First-principles data

With PET-MAD-S 1.6 (machine-learned potential), we obtain for hexagonal Ir₃Cu₃V₂ (P6̄m2) a heat of formation of -0.24 eV atom⁻¹. Calculations on cubic GaAgSr₂ (Fm3̄m) with r²SCAN yield a heat of formation of -0.30 eV atom⁻¹. With PBEsol, we obtain for monoclinic Cu₂AgIr (P2/m) a heat of formation of 0.24 eV atom⁻¹. Calculations on triclinic Np₃MgK₂O₁₂ (P1̄) with r2SCAN+U yield a heat of formation of -2.62 eV atom⁻¹. With r2SCAN+rVV10, we obtain for Be2Sn2AsP3 (C2) a heat of formation of -0.29 eV atom⁻¹. Calculations on K2Mg3GeAs4 (C222) with r2SCAN+rVV10 yield a heat of formation of -0.64 eV atom⁻¹. With HSE06, we obtain for cubic BiInY₆CO (F4̄3m) a heat of formation of -1.11 eV atom⁻¹. Calculations on hexagonal Ru₂DyBa₃O₉ (P6₃/mmc) with r²SCAN yield a heat of formation of -2.53 eV atom⁻¹. Calculations on W2Ti3C5 (R-3m) with r²SCAN yield a heat of formation of -0.59 eV atom⁻¹. As measured, Cu3Al (phase not stated) has a formation enthalpy of -16.8 kcal/mol (298 K). With r²SCAN, we obtain for Cu3Al (P63/mmc) a heat of formation of -0.20 eV atom⁻¹. With r2SCAN+rVV10, we obtain for Sb3AsTe6 (Pmc21) a heat of formation of -0.06 eV atom⁻¹. With r²SCAN, we obtain for tetragonal Pd₆As (P4/mmm) a heat of formation of -0.23 eV atom⁻¹.